r2SCAN+rVV10 gives Sb3Te2 (space group R-3m) a cell volume (hexagonal axes, 15 atoms) of 468.6 Å³. r2SCAN+rVV10 gives LaPuNIBr2 (space group C2/m) a cell volume of 695.0 Å³ and a number of atoms in the cell of 24. DFT (PBEsol) gives cubic Fe3 N1 Ni1 (space group Pm-3m, #221) a cell volume (5 atoms) of 51.90 Å³. DFT (PBEsol) predicts that orthorhombic Al2 Nb1 Ti1 (space group Pmmm, #47) has a unit cell volume of 64.18 Å³, a number of formula units Z of 1 and a volume per atom of 16.04 Å³. r2SCAN meta-GGA gives hexagonal B4 Be1 Si1 Zr3 (space group P-6, #174) a unit cell volume of 104.8 Å³, a number of formula units Z of 1 and a volume per atom of 11.64 Å³. DFT-LDA predicts that hexagonal Au1 Ru1 (space group P-6m2, #187) has a unit cell volume (Z = 1) of 29.67 Å³. r2SCAN+rVV10 predicts that monoclinic Ga1 Se2 (space group P21/c, #14) has a cell volume V (Z = 8) of 658.3 Å³ and a volume per atom of 27.43 Å³. PBE+D3(BJ) predicts that cubic Ba1 Pb3 (space group Pm-3m, #221) has a unit-cell volume of 133.9 Å³ and a number of atoms in the cell of 4.